DFT results

[HSE06+D3] β-GaN: computed bandgap = 3.17 eV; vs experiment: band gap 3.3 eV (zincblende, direct)
[r2SCAN meta-GGA] a-W70Si13B17 (remark: a learned potential made the glass): harmonic vibrational heat capacity per unit mass at 500 K = 0.176 J g⁻¹ K⁻¹, harmonic vibrational heat capacity per unit mass at 600 K = 0.179 J g⁻¹ K⁻¹